Compound  Symmetry  Theory  Result
K2OSi2Ti2  I4/mmm  r2SCAN  volume of the conventional unit cell 352.9 Å³; number of atoms in the cell 14; volume per atom 25.21 Å³
Al9CuTi2  P-3m1  r2SCAN+SOC  volume of the conventional unit cell 184.0 Å³; number of formula units Z 1
AlMg  P4/mmm  PET-OMAD-S (machine-learned potential)  volume of the conventional unit cell 37.62 Å³; number of formula units Z 1; volume per atom 18.81 Å³
Au2ClCs3  Immm  LDA  volume of the conventional unit cell (Z = 2) 481.2 Å³; volume per atom 40.10 Å³